Computed values

hexagonal Cs2RbFe2F9 in P6_3/mmc; PBE+U; cell volume (Z = 2) 531.2 Å³; volume per atom 18.97 Å³
orthorhombic CsSrGaS3 in Cmcm; r2SCAN+rVV10; cell volume (Z = 4) 721.2 Å³